Calculated properties

As4 Mg1 Sn2 Zn1 (No. 82), niobium-on-tin substitution / r2SCAN+rVV10, against HSE06's band edges / defect's donor level, below the conduction-band bottom 0.50 eV / defect's deepest level, from the nearer band edge 0.48 eV
Ag1 Gd2 (No. 139) / r2SCAN / mean interband ε2 from 800 to 2500 nm 24
AgAlSe2 (P42/m) / r2SCAN+rVV10 / elastic constant (C16) 1.1 GPa
Cr1 Cu2 In1 O4 (No. 12) / PET-OMat-S (machine-learned potential) (remark: not the ground state) / bulk modulus 133 GPa
PdSb/GaN(000-1) stack / r2SCAN with HSE06 band edges (remark: this method failed its lab check) / electron barrier 1.61 eV / hole barrier 1.54 eV
La2 O6 Pu1 (No. 71) / r2SCAN / density 8.06 g/cm³ / energy above competing phases 55 meV/atom / cohesive energy 6.44 eV/atom
Fe2 Si1 (No. 164), (0001)-plane biaxial strain: +0.5% / SevenNet-l3i5 (machine-learned potential) / volume 11 Å³ per atom
ZrCo3Si2 (C2/m) / r2SCAN / mean Bader charge (Zr) 1.72 e / mean Bader charge (Co) -0.58 e / mean Bader charge (Si) 0.00 e
Nb1 O7 Y3(102) surface (No. 2), terminated by O over O and O / r2SCAN / surface energy 0.9 J/m²
Sr3P4 (Fdd2) / r2SCAN+rVV10 / elastic constant (C11) 86.5 GPa / elastic constant (C12) 29.3 GPa / elastic constant (C13) 24.1 GPa / elastic constant (C22) 82.4 GPa / elastic constant (C23) 31.3 GPa / elastic constant (C33) 94.3 GPa
Pd4 Pt3 Ti1 (No. 71) / r2SCAN / interband ε2 (3 eV) 17 / interband ε2 (5 eV) 4.8
Sc3AuGa3 (Imm2) / r2SCAN / volume 19 Å³ per atom
C1 Cs1 (No. 189) / HSE06+BSE / binding energy of the lowest direct exciton 0.881 eV / refractive index at 589 nm with excitons 1.906
Ba2LaRu0.25Bi0.75O6 (No. 2), random alloy / HSE06 / computed band gap 3.1 eV
Ir2 La5 Sb1 (No. 140) / r2SCAN / density 8.55 g/cm³
Sr2InTaO6 (I4/m), Mg on In's site / r2SCAN with HSE06 band edges (remark: further charges may be stable; The perfect crystal gains by a distortion that a defect or a carrier set off in another calculation, so it is probably unstable at 0 K, and these numbers are for the undistorted form) / zero phonon line (electron capture at charge 0) 4.88 eV / relaxation energy (electron capture at charge 0) 1.25 eV / mean phonon energy (electron capture at charge 0) 50 meV / lower bound on the Huang Rhys factor (electron capture at charge 0) 25.0 / classical barrier to nonradiative capture (electron capture at charge 0) 2.63 eV / emission peak if radiative (electron capture at charge 0) 3.63 eV